Computed values

CuInTe2 in I-42d, Pb substituting for Cu, 1 in 8 | r²SCAN | mean distance from the doped site to its 4 nearest neighbours: 3.083 Å | change in volume per atom: 5.025 %